compound  space group  functional  result
monoclinic K2MoI2Cl4  C2/m  r2SCAN+U+rVV10  unit cell volume (Z = 2) 558.9 Å³; volume per atom 31.05 Å³
tetragonal Cu2NiAl  I4/mmm  PBEsol  unit cell volume (Z = 2) 92.56 Å³